ZrIn2Ga (I4/mmm), at 0.5 GPa by r²SCAN → calculated band gap 0.00 eV
VZr₂Si₂(100) surface (No. 127), 13.3 Å film by r²SCAN → calculated band gap 0.00 eV
ThTiO4 (I41/a) by HSE06 → calculated band gap 5.44 eV
NiScGe (No. 62) by r²SCAN → calculated band gap 0.00 eV
SrGeO₂ (No. 59) by an optimally tuned hybrid with spin-orbit coupling → calculated band gap 3.84 eV
VTl₂Cl₅F (No. 107) by r2SCAN+U+rVV10 → calculated band gap 0.98 eV
matlockite-type BaClF by HSE06 → calculated band gap 6.83 eV
IrMnYbGe₂ (No. 119) by HSE06 → calculated band gap 0.00 eV